compound & symmetry & case & functional & refractive index at 589 nm with excitons & measured \\
\hline
spinel CdGa2O4 & Fd-3m & at 4 GPa & HSE06+BSE & 2.092 & - \\
Lu$_2$Ba$_2$O$_5$ & P4/mmm & 8 GPa & HSE06+BSE & 2.071 & - \\
CdTiO$_3$ (cadmium titanate) & R3c & - & HSE06+BSE & 2.495 & - \\
Sr2SnO4 & Cmce & - & HSE06+BSE & 2.019 & - \\
KAlO2 & P63/mmc & - & HSE06+BSE & 1.824 & KAlO2 (cubic, Fd-3m): refractive index 1.603 (single crystal, at 589 nm) \\